Computed values

When xenotime yttrium(III) phosphate (space group I4₁/amd) is calculated with r2SCAN+D4, the unit cell volume is 285.1 Å³ and the number of formula units Z is 4.

We ran PET-MAD-S 1.6 (machine-learned potential) on Mg₂Pb₃GeSn₂Te₈ (space group C2/m) and found that its unit cell volume is 1005 Å³ and its number of formula units Z is 2.

When Ge₃Pb₅ (space group P4̄3m) is calculated with LDA, the volume of the conventional unit cell (Z = 1) is 260.4 Å³.

We ran r2SCAN+U on nickel niobium oxide (Ni₅Nb₂O₁₀) (space group Cmmm) and found that its cell volume V is 765.7 Å³, its number of formula units Z is 4 and its volume per atom is 11.26 Å³.